GaYN₂ in #156 by GGA-PBEsol -> lowest Γ-point phonon frequency excluding acoustic modes (imaginary reported as negative) 119.1 cm⁻¹
ULi₄O₅ in #87 by r²SCAN+rVV10 -> E_form -2.7 eV/atom; vs lab value: formation enthalpy -2639.4 kJ/mol, or -2.7356 eV/atom (298.15 K, solution calorimetry)